formula; symmetry; case; method; remark; result
ReRuO4; #4; -; DFT-r2SCAN; -; V/N 10.7 Å³ per atom
CuMgPtSb; F-43m; -; N12-SX; -; calculated electronic band gap 0.00 eV
film of NbPd3(001) on lithium zinc phosphide (110); -; -; r2SCAN+rVV10; -; "shortest nearest-neighbour distance across the interface 2.45 angstrom; interfacial dipole energy 1.43 eV"
Al4FeMn(001); #123; Al-terminated, with Fe beneath and, on the other side, Al-terminated, with Mn beneath; DFT-r2SCAN; -; "γ_avg 1.50 J m⁻²; mean direction-averaged surface stress (tensile positive) 3.0 N/m"
V3CaSb4(001); #69; Ca-terminated, with 2 Sb beneath; DFT-r2SCAN; -; work function φ 3.22 eV
Cs3KSe4; Immm; -; r2SCAN+rVV10; -; calculated electronic band gap 1.05 eV
B2 ScAg; Pm-3m; -; r2SCAN+rVV10; -; cohesion energy 3.95 eV atom⁻¹
Fe4VY; #216; -; DFT-r2SCAN; -; bulk modulus B 117 GPa
ZnInAlO4; Cmcm; holes; HSE06 + SOC; -; maximum S²σ/τ at 300 K for abs(S) ≥ 100 μV/K 10 ×10¹⁰ W/(m K² s)
CsRb5Au2Br4; C2/m; -1.5% biaxial strain in the (001) plane; r2SCAN+D4; -; low-frequency dielectric constant 5.1
PbPdB2O6; #148; -; DFT-r2SCAN; -; "nearest-neighbour bond length d(B–O) 1.38 angstrom; nearest-neighbour bond length d(Pd–O) 2.00 angstrom; nearest-neighbour bond length d(Pb–O) 2.53 angstrom"
ZnBa2AsN; #11; hole-type charge carriers; r2SCAN + SOC; The undoped crystal's own electrons and holes change the coefficient by 10 μV/K or more up to 10¹⁸ per cm³ at 900 K, and the second set's often at heavier doping and lower temperature too. Those values hang on the gap, and on giving electrons and holes the same relaxation time. r2SCAN usually makes a gap too narrow. HSE06 gives these bands a gap of 1.31 eV; "Seebeck coefficient S at T = 600 K and doping concentration 1e+18 cm⁻³ 571 μV/K; Seebeck coefficient S at T = 600 K and doping concentration 1e+19 cm⁻³ 373 μV/K; Seebeck coefficient S at T = 600 K and doping concentration 1e+20 cm⁻³ 177 μV/K; Seebeck coefficient S at T = 600 K and doping concentration 1e+21 cm⁻³ 26 μV/K"
Al2GeSe(110); #122; slab thickness = 6.1 Å; r2SCAN+rVV10; -; work function φ 5.06 eV
MnK2Cl2F4; #139; -; r2SCAN+U; -; "nearest-neighbour bond length d(Mn–F) 1.81 angstrom; nearest-neighbour bond length d(Mn–Cl) 2.31 angstrom; nearest-neighbour bond length d(K–F) 2.63 angstrom"
ZnCuSi2O6; #15; -; DFT-r2SCAN; -; V/N 11.1 Å³ per atom
Al3F11(110); #12; -; DFT-r2SCAN; may be polar; specific surface energy 0.91 J m⁻²